DFT results

Q: What does r²SCAN + spin-orbit coupling give for electrons in Na2Ca(SO4)2 (space group C2/c)?
A: The S (900 K, doping 1e+18 cm⁻³) is -557 μV/K, the S (900 K, doping 1e+19 cm⁻³) is -360 μV/K and the S (900 K, doping 1e+20 cm⁻³) is -174 μV/K.

Task: estimate the r²SCAN result for TiNb2Ru4Al (space group R-3m).
Answer: length of lattice vector a 4.368 Å, unit cell dimension c 21.53 Å, theoretical density 9.314 g/cm^3, average nearest-neighbor distance ⟨d_NN⟩ 2.669 Å, shortest Al nearest-neighbour distance 2.678 Å and longest Al–X distance (X = first-shell neighbor) 2.691 Å